At the DFT-r2SCAN level, Au7Zn (space group Fm-3m) shows a compression modulus of 149 GPa.

At the DFT-r2SCAN level, Ga3In4MgSr2 (space group P-4m2) shows a compression modulus of 46 GPa.

At the DFT-r2SCAN level, V3Ni4P4 (space group Pm) shows a compression modulus of 184 GPa.

According to DFT-PBEsol, CdHg3Te6Zn2 (space group P3m1) has a compression modulus of 43 GPa.

At the DFT-r2SCAN level, Ru4Sb12Sr (space group Im-3) shows a compression modulus of 101 GPa.

At the r2SCAN+U level, Ca2MoO6Ti (space group P-1) shows a compression modulus of 185 GPa.

According to EAM (force field), Fe2Ni7 (space group P-31m) has a compression modulus of 163 GPa.

According to PET-OMAD-S (machine-learned potential), Bi2O2Se (bismuth oxyselenide) (space group I4/mmm) (under an applied pressure of 10 GPa) has a compression modulus of 130 GPa.

At the r2SCAN+U level, FeP3O11 (space group C2/c) shows a compression modulus of 16 GPa.

According to DFT-r2SCAN, HfNbNiP (space group P21/m) has a compression modulus of 198 GPa.

According to r2SCAN+U, Ba2CuO7Si2 (space group P-421m) has a compression modulus of 94 GPa.

At the MACE-MPA-0 (machine-learned potential) level, Cu2Ir (space group Cmcm) shows a compression modulus of 188 GPa.